Calculated properties

Q: What does r2SCAN + SOC give for holes in CdZn4O5 in I-4m2 (remark: The undoped crystal's own electrons and holes change the coefficient by 10 μV/K or more up to 10¹⁸ per cm³ at 600 K and up to 10¹⁹ at 900 K, and the second set's often at heavier doping and lower temperature too. Those values, of which some even have their sign reversed, hang on the gap, and on giving electrons and holes the same relaxation time. r2SCAN usually makes a gap too narrow. HSE06 gives these bands a gap of 1.88 eV)?
A: The Seebeck coefficient (1e+18 cm⁻³ doping, 300 K) is 672 μV K⁻¹, the Seebeck coefficient (1e+19 cm⁻³ doping, 300 K) is 475 μV K⁻¹, the Seebeck coefficient (1e+20 cm⁻³ doping, 300 K) is 285 μV K⁻¹ and the Seebeck coefficient (1e+21 cm⁻³ doping, 300 K) is 113 μV K⁻¹.

Q: What does HSE06 + SOC give for holes in D024 HfPd3 in P63/mmc?
A: The Seebeck coefficient (1e+18 cm⁻³ doping, 300 K) is 1 μV K⁻¹, the Seebeck coefficient (1e+19 cm⁻³ doping, 300 K) is 1 μV K⁻¹, the Seebeck coefficient (1e+20 cm⁻³ doping, 300 K) is 1 μV K⁻¹ and the Seebeck coefficient (1e+21 cm⁻³ doping, 300 K) is 2 μV K⁻¹.

Task: estimate the r2SCAN + SOC result for electrons as charge carriers in Ga5O7(OH) in P63mc.
Answer: Seebeck coefficient (1e+18 cm⁻³ doping, 300 K) -328 μV K⁻¹, Seebeck coefficient (1e+19 cm⁻³ doping, 300 K) -147 μV K⁻¹ and Seebeck coefficient (1e+20 cm⁻³ doping, 300 K) -39 μV K⁻¹

Task: estimate the r2SCAN + SOC result for holes in Ag4CdSi2S7 in Cc.
Answer: Seebeck coefficient (1e+18 cm⁻³ doping, 300 K) 579 μV K⁻¹, Seebeck coefficient (1e+19 cm⁻³ doping, 300 K) 381 μV K⁻¹, Seebeck coefficient (1e+20 cm⁻³ doping, 300 K) 184 μV K⁻¹ and Seebeck coefficient (1e+21 cm⁻³ doping, 300 K) 19 μV K⁻¹

Q: What does r2SCAN + SOC give for electrons as charge carriers in PbS in Pnma (remark: The undoped crystal's own electrons and holes change the coefficient by 10 μV/K or more up to 10¹⁸ per cm³ at 900 K, and the second set's often at heavier doping and lower temperature too. Those values hang on the gap, and on giving electrons and holes the same relaxation time. r2SCAN usually makes a gap too narrow. HSE06 gives these bands a gap of 1.31 eV)?
A: The Seebeck coefficient (1e+18 cm⁻³ doping, 300 K) is -434 μV K⁻¹, the Seebeck coefficient (1e+19 cm⁻³ doping, 300 K) is -248 μV K⁻¹, the Seebeck coefficient (1e+20 cm⁻³ doping, 300 K) is -111 μV K⁻¹ and the Seebeck coefficient (1e+21 cm⁻³ doping, 300 K) is -59 μV K⁻¹.

Task: estimate the r2SCAN + SOC result for electrons as charge carriers in Sc(NH3)Br3 in P-1 (remark: The electrons are so heavy that they may hop rather than move in bands, which the calculation assumes).
Answer: Seebeck coefficient (1e+18 cm⁻³ doping, 300 K) -697 μV K⁻¹, Seebeck coefficient (1e+19 cm⁻³ doping, 300 K) -499 μV K⁻¹, Seebeck coefficient (1e+20 cm⁻³ doping, 300 K) -301 μV K⁻¹ and Seebeck coefficient (1e+21 cm⁻³ doping, 300 K) -109 μV K⁻¹

Q: What does r2SCAN + SOC give for electrons as charge carriers in BaNpO4(OH)·H2O in P-1 (remark: The undoped crystal's own electrons and holes change the coefficient by 10 μV/K or more up to 10¹⁹ per cm³ at 900 K, and the second set's often at heavier doping and lower temperature too. Those values, of which some even have their sign reversed, hang on the gap, and on giving electrons and holes the same relaxation time. r2SCAN usually makes a gap too narrow. HSE06 gives these bands a gap of 3.18 eV; The electrons are so heavy that they may hop rather than move in bands, which the calculation assumes)?
A: The Seebeck coefficient (1e+18 cm⁻³ doping, 300 K) is -775 μV K⁻¹, the Seebeck coefficient (1e+19 cm⁻³ doping, 300 K) is -576 μV K⁻¹, the Seebeck coefficient (1e+20 cm⁻³ doping, 300 K) is -377 μV K⁻¹ and the Seebeck coefficient (1e+21 cm⁻³ doping, 300 K) is -170 μV K⁻¹.

Q: What does r2SCAN + SOC give for electrons as charge carriers in Sb4SiTe7 in P-3m1 (remark: The undoped crystal's own electrons and holes change the coefficient by 10 μV/K or more up to 10¹⁹ per cm³ at 300 K, up to 10¹⁹ at 600 K and up to 10²⁰ at 900 K, and the second set's often at heavier doping and lower temperature too. Those values, of which some even have their sign reversed, hang on the gap, and on giving electrons and holes the same relaxation time. r2SCAN usually makes a gap too narrow. HSE06 gives these bands a gap of 0.08 eV)?
A: The Seebeck coefficient (1e+19 cm⁻³ doping, 300 K) is -133 μV K⁻¹ and the Seebeck coefficient (1e+20 cm⁻³ doping, 300 K) is -61 μV K⁻¹.

Task: estimate the r2SCAN + SOC result for electrons in CaPo in Fm-3m (remark: The undoped crystal's own electrons and holes change the coefficient by 10 μV/K or more up to 10¹⁸ per cm³ at 900 K, and the second set's often at heavier doping and lower temperature too. Those values hang on the gap, and on giving electrons and holes the same relaxation time. r2SCAN usually makes a gap too narrow. HSE06 gives these bands a gap of 1.21 eV).
Answer: Seebeck coefficient (1e+18 cm⁻³ doping, 300 K) -486 μV K⁻¹, Seebeck coefficient (1e+19 cm⁻³ doping, 300 K) -291 μV K⁻¹, Seebeck coefficient (1e+20 cm⁻³ doping, 300 K) -118 μV K⁻¹ and Seebeck coefficient (1e+21 cm⁻³ doping, 300 K) -30 μV K⁻¹

Task: estimate the r2SCAN + SOC result for electrons as charge carriers in ZrCuSiAs-type LaZnAsO in P4/nmm (remark: The undoped crystal's own electrons and holes change the coefficient by 10 μV/K or more up to 10¹⁸ per cm³ at 900 K, and the second set's often at heavier doping and lower temperature too. Those values hang on the gap, and on giving electrons and holes the same relaxation time. r2SCAN usually makes a gap too narrow. HSE06 gives these bands a gap of 1.21 eV).
Answer: Seebeck coefficient (1e+18 cm⁻³ doping, 300 K) -352 μV K⁻¹, Seebeck coefficient (1e+19 cm⁻³ doping, 300 K) -168 μV K⁻¹ and Seebeck coefficient (1e+20 cm⁻³ doping, 300 K) -52 μV K⁻¹

Task: estimate the r2SCAN + SOC result for electrons as charge carriers in scheelite-type SrCrO4.
Answer: Seebeck coefficient (1e+18 cm⁻³ doping, 300 K) -627 μV K⁻¹, Seebeck coefficient (1e+19 cm⁻³ doping, 300 K) -430 μV K⁻¹, Seebeck coefficient (1e+20 cm⁻³ doping, 300 K) -242 μV K⁻¹ and Seebeck coefficient (1e+21 cm⁻³ doping, 300 K) -112 μV K⁻¹

Task: estimate the r2SCAN + SOC result for hole-type charge carriers in CaTiSiO5 in C2/c.
Answer: Seebeck coefficient (1e+18 cm⁻³ doping, 300 K) 725 μV K⁻¹, Seebeck coefficient (1e+19 cm⁻³ doping, 300 K) 526 μV K⁻¹, Seebeck coefficient (1e+20 cm⁻³ doping, 300 K) 330 μV K⁻¹ and Seebeck coefficient (1e+21 cm⁻³ doping, 300 K) 148 μV K⁻¹